We ran PBEsol on HfZr3N (Pm-3m) and found that its direction-averaged Drude plasma frequency is 4.554 eV, its product of resistivity and electron mean free path, averaged over directions is 10.08 10⁻¹⁶ Ω m², its Poisson's ratio from the Hill-averaged bulk and shear moduli is 0.269, its longitudinal wave velocity of the polycrystalline aggregate is 5.471 km s⁻¹, its polycrystalline shear wave velocity is 3.076 km s⁻¹ and its ΘD (elastic) is 387.2 K.